Calculations on Mg2Al in P-62m with r2SCAN yield a net moment of 0.00 μB/formula unit.
With r2SCAN, we obtain for Mo3N4 in R-3m a total spin moment per formula unit of 0.00 μB.
Calculations on V4GeSn3 in P-43m with r2SCAN (remark: not the ground state) yield a total spin moment per formula unit of 11.56 μB.
With r2SCAN+rVV10, we obtain for RhVSe4 in Pmn21 a magnetic moment per formula unit of 0.00 μB.
With r2SCAN+U, we obtain for Ce2Ge3O9 in P-1 a net moment per formula unit of 2.00 μB.
With vdW-DF-cx, we obtain for the copper tin oxide CuSnO2 in C2/m a total spin moment of 0.00 μB per formula unit.
Calculations on Ge2W8Se13S16 in P-1 with r2SCAN+rVV10 yield a magnetic moment of 0.00 μB/formula unit.
Calculations on intermetallic PdCoPt2 in P4/mmm with WC yield a net moment of 2.87 μB/formula unit.